r2SCAN+rVV10 run on Ta2NiSe4S2 in C2/m finished: principal EFG component Vzz at the Ni site = -8.80 ×10²¹ V/m², electric field gradient asymmetry η at the nickel nucleus = 0.25, Ni NQCC (absolute value) = 34.5 MHz, highest pure quadrupole resonance frequency of nickel = 17.4 MHz, principal EFG component Vzz at the Ta site = -10.3 ×10²¹ V/m², electric field gradient asymmetry η at the tantalum nucleus = 0.99
r2SCAN run on SrPdAgSi2 in I-4m2 finished: C_abs/V of a small sphere in water (400–700 nm) = 28 μm²/μm³, C_abs/V of a small sphere in water (700–1350 nm) = 7.6 μm²/μm³
PBEsol run on stannite-type CuMn2InSe4 in I-42m, -1% uniaxial strain along [110] finished: largest single-site spin moment (m_max) = 3.994 Bohr magnetons, strain-induced change in total energy = 0.350 meV/atom, σ (uniaxial, tension positive) = -0.475 GPa
r2SCAN+rVV10 run on CsHg2S2Cl in Pmmn finished: principal EFG component Vzz at the Cs site = 11.8 ×10²¹ V/m², electric field gradient asymmetry η at the cesium nucleus = 0.28, Cs NQCC (absolute value) = 0.981 MHz, highest pure quadrupole resonance frequency of cesium = 0.209 MHz, principal EFG component Vzz at the Cl site = 0.96 ×10²¹ V/m², electric field gradient asymmetry η at the chlorine nucleus = 0.70
HSE12s run on V4CrMn in P4/mmm, (110) surface, 4.1 Å film finished: work function Φ = 4.57 eV
r2SCAN run on Y2CuAl3 in Cm finished: electron-phonon interaction constant lambda = 0.428, electronic MFP λe (T = 300 K) = 4.944 nm
r2SCAN+rVV10 run on fcc Ag(100)/tetragonal InGaSb2(001) [zincblende (100)] interface finished: shortest interatomic distance across the interface = 2.80 Å, interfacial dipole = 0.165 eV
r2SCAN run on YFe3Ga2 in P6/mmm finished: C_abs/V of a small sphere in water (400–700 nm) = 18 μm²/μm³, C_abs/V of a small sphere in water (700–1350 nm) = 5.1 μm²/μm³
Meep, on r2SCAN run on TaNb2Au in Cmmm finished: image contrast of the mask's dense lines = 91.0 %, mask ΔBF between two pitches = 11.3 nm
r2SCAN run on BaSr2F6 in I4/mmm finished: shear modulus G = 31.4 GPa, Young's modulus (Y) = 81.7 GPa, Poisson's ratio σ = 0.30, calculated density = 4.54 g/cm³, bulk modulus = 69.1 GPa, universal anisotropy factor AU = 0.02
r2SCAN run on pyrochlore Dy2Sn2O7 (remark: no self-trapped carrier was found) finished: self-trapping energy of the electron polaron = 0.00 eV
r2SCAN+rVV10 run on KMgAlSb2 in C2/m finished: splitting of the top two valence bands = 0.00 eV
r2SCAN run on L12 ScIr3 finished: superconducting Tc (mu* = 0.10) = 9.3 K, superconducting Tc (mu* = 0.16) = 5.9 K
r2SCAN run on Sr2Pd4PtSb3 in P-4m2 finished: wavelength of the dip in R(λ) = 390 nm, reflectivity at the bottom of the spectral dip = 28 %
HSE06 run on InGa2BAs3P in Cm finished: hole effective mass mh* harmonically averaged over directions = 0.153 m0, energy of mixing ΔE_mix (reference states: InGa2BAs4 and InGa2BP4, both in space group Cm) = 9.923 meV/atom
r2SCAN run on TiNi12Si3 in P4/mmm finished: ⟨V_Bader⟩(Ti) = 8.7 Å^3, ⟨V_Bader⟩(Ni) = 10.8 Å^3, ⟨V_Bader⟩(Si) = 10.8 Å^3
MACE-MPA-0 (machine-learned potential) run on NbMn4Cd in F-43m, on the lattice of NbMn4In finished: softest optical mode frequency at q = 0 (negative if unstable) = 62.82 1/cm
r2SCAN+rVV10 with HSE06 band edges run on cubic Si(110) deposited on MoSi2-type OsAl2(101) finished: VBO (Si relative to OsAl2) = -0.276 eV, CBO (Si relative to OsAl2) = -0.194 eV
r2SCAN run on SrCaCu(PO4)2(01-1) surface in P-1, O termination above O and CuO2 finished: Δz of surface O (positive away from the slab center) = -0.09 Å
r2SCAN run on rhodarsenide (Rh2As) finished: imaginary dielectric function ε2 (interband only) at 3 eV = 16, imaginary dielectric function ε2 (interband only) at 5 eV = 9.5
r2SCAN run on Cs in Cmcm finished: electric field gradient asymmetry η at the cesium nucleus = 0.64
r2SCAN run on perovskite BaSnO3 (remark: without LO-TO splitting) finished: highest optical phonon frequency at Γ = 615 1/cm; vs lab value: highest zone-centre phonon = 723 cm⁻¹ (cubic perovskite, single crystal, LO3 mode, flux-grown, far-IR spectroscopy)
r2SCAN shifted to the HSE06 gap run on Sc3VO7 in C2221 finished: index of refraction for a-polarized light (589 nm) = 2.41, refractive index n along [010] at λ = 589 nm = 2.49, refractive index n in the crystallographic c direction at λ = 589 nm = 2.39
r2SCAN run on Mo9Ge in P4/m finished: calculated density = 9.60 g/cm³, energy relative to competing phases = 312 meV/atom, cohesive energy = 5.21 eV/atom, density of states at the Fermi energy = 0.59 per eV per atom
HSE06 run on CsOsO3N in Pnma finished: high-frequency relative permittivity = 2.72, RI = 1.65, birefringence Δn = 0.033, R (below Eg) = 0.060, αe = 10.8 Å³ per formula unit
r2SCAN + spin-orbit coupling run on Ga2GeSe6 in C2/c finished: magnitude of the valence-band spin splitting = 0.00 meV, spin-splitting parameter α of the valence band = 0.00 eV Å, CB spin splitting = 0.00 meV, spin-splitting strength α in the conduction band = 0.00 eV Å
r2SCAN run on Na3SnSi3O9F in C2/m, at 300 K finished: median phonon mean free path for heat conduction = 16 nm, median phonon group velocity (heat-carrying modes) = 3.0 km s⁻¹, thermal-conductivity-weighted median phonon lifetime = 5.5 ps
r2SCAN run on Zr6O11 in Pmm2 finished: per-atom electron population of the occupied Zr(4d) states = 1.8, centre of gravity of the occupied Zr 4d states with respect to the top of the valence band = -6.16 eV, per-atom electron population of the occupied O(2p) states = 4.9, centre of gravity of the occupied O 2p states with respect to the top of the valence band = -5.66 eV
r2SCAN run on Cu27Ag13 in P1 finished: shear modulus G = 35 GPa, Young's modulus (Y) = 95 GPa
r2SCAN run on La2BiAs in P4/mmm, at 1.5 GPa finished: volume change = -2.408 %
HSE06 run on CuAu-ordered GaAlAs2 in P-4m2, Ga vacancy (remark: further charges may be stable) finished: free-to-bound emission linewidth at 300 K (electron capture in charge state -1) = 0.25 eV
r2SCAN + spin-orbit coupling run on CaAs3 in P-1 (remark: The undoped crystal's own electrons and holes change the coefficient by 10 μV/K or more up to 10¹⁹ per cm³ at 300 K, up to 10²⁰ at 600 K and up to 10²⁰ at 900 K, and the second set's often at heavier doping and lower temperature too. Those values, of which some even have their sign reversed, hang on the overlap, and on giving electrons and holes the same relaxation time. r2SCAN can close a real gap) finished: undoped Seebeck coefficient along the best-conducting direction at 300 K = 41 μV/K, undoped Seebeck coefficient along the best-conducting direction at 600 K = 37 μV/K, undoped Seebeck coefficient along the best-conducting direction at 900 K = 2 μV/K, intrinsic Seebeck coefficient along the second most conductive axis at 300 K = -23 μV/K, intrinsic Seebeck coefficient along the second most conductive axis at 600 K = -46 μV/K, intrinsic Seebeck coefficient along the second most conductive axis at 900 K = -37 μV/K